At the GGA-PBE level, LaErO3 in Pnma shows a formation energy of -3.49 eV/atom. At the HSEsol level, CaAl<sub>2</sub>Se<sub>4</sub> (calcium aluminum selenide) in R-3m, No. 166 shows a formation energy of -1.27 eV/atom. According to GGA-PBE, Ca<sub>3</sub>La<sub>2</sub>Ge<sub>3</sub> (calcium lanthanum germanide) in P6<sub>3</sub>/mcm, No. 193 has a formation energy of -0.68 eV/atom. According to r2SCAN+rVV10, Ba<sub>2</sub>HgAs<sub>2</sub> (barium mercury arsenide) in Ibam, No. 72 has a formation energy of -1.04 eV/atom. Measurements on RbClO4 (Pnma) find a formation enthalpy of -435 kJ/mol (298 K). According to r2SCAN meta-GGA, RbClO<sub>4</sub> (rubidium perchlorate) in P4<sub>2</sub>/nmc, No. 137 has a formation energy of -0.71 eV/atom. In the lab, IrSi (Pnma) shows a formation enthalpy of -133.89 kJ/mol. According to GGA-PBE, MnP-type iridium monosilicide in Pnma, No. 62 (remark: doubtful: it includes the strain energy of another functional's geometry) has a formation energy of -0.66 eV/atom. According to r2SCAN+rVV10, YSbI in C2/m has a formation energy of -1.16 eV/atom. At the r2SCAN meta-GGA level, Co<sub>4</sub>MnSe<sub>4</sub> (cobalt manganese selenide) in P-42m, No. 111 shows a formation energy of -0.27 eV/atom. At the r2SCAN+rVV10 level, Ba<sub>3</sub>(AsO<sub>4</sub>)As in R3m, No. 160 shows a formation energy of -2.11 eV/atom. At the r2SCAN+rVV10 level, Pt2ZrSe6 in P-3m1 shows a formation energy of -0.81 eV/atom. According to r2SCAN+rVV10, Sn<sub>3</sub>Se<sub>2</sub>Br<sub>2</sub> in C2/m, No. 12 has a formation energy of -0.57 eV/atom. According to r2SCAN+rVV10, K<sub>3</sub>Ba<sub>3</sub>AsP<sub>2</sub> in Cmcm, No. 63 has a formation energy of -0.95 eV/atom. At the r2SCAN meta-GGA level, LiGaSe2 in I-42d shows a formation energy of -1.06 eV/atom. At the r2SCAN meta-GGA level, the Lu-Pd-Cd compound LuPd<sub>2</sub>Cd in Fm-3m, No. 225 shows a formation energy of -0.77 eV/atom. Experiment gives Si2ON2 (Cmc21) a formation enthalpy of -925 kJ/mol (sinoite, 298.15 K). At the r2SCAN meta-GGA level, sinoite (disilicon dinitride oxide) shows a formation energy of -1.79 eV/atom. At the r2SCAN+rVV10 level, η-Nb<sub>4</sub>Ni<sub>2</sub>C shows a formation energy of -0.40 eV/atom. Measurements on LaF3 (P-3c1) find a formation enthalpy of -1763.9 kJ/mol. According to r2SCAN meta-GGA, LaF<sub>3</sub> (lanthanum fluoride) in Pmmn, No. 59 has a formation energy of -4.41 eV/atom. According to vdW-DF-cx, PaNI in R-3m, No. 166 has a formation energy of -1.60 eV/atom. At the r2SCAN+rVV10 level, Rb<sub>2</sub>Mo<sub>8</sub>O<sub>25</sub> (rubidium molybdenum oxide) in C2/m, No. 12 shows a formation energy of -2.12 eV/atom. According to GGA-PBEsol, HfTiC (hafnium titanium carbide) in R3m, No. 160 has a formation energy of -0.70 eV/atom. At the HSE06 hybrid DFT level, Ga<sub>12</sub>P<sub>10</sub>Se<sub>2</sub>S in P2<sub>1</sub>, No. 4 shows a formation energy of -0.56 eV/atom. Measurements on CaAl2 (Fd-3m) find a formation enthalpy of -100 kJ/mol. According to r2SCAN meta-GGA, C14 CaAl<sub>2</sub> in P6<sub>3</sub>/mmc, No. 194 has a formation energy of -0.35 eV/atom. According to r2SCAN meta-GGA, Cu3Au-type NbIr<sub>3</sub> (remark: doubtful: it includes the strain energy of another functional's geometry) has a formation energy of -0.67 eV/atom. According to r2SCAN+rVV10, TlUS3 in Pnma has a formation energy of -1.21 eV/atom.